DFT results

| Compound | Symmetry | Functional | Conventional cell volume [Å³] | Number of formula units Z |
|---|---|---|---|---|
| hexagonal Ni$_{12}$Pt$_2$Si$_7$ | P$\bar{6}$ | DFT-r2SCAN | 236.5 | 1 |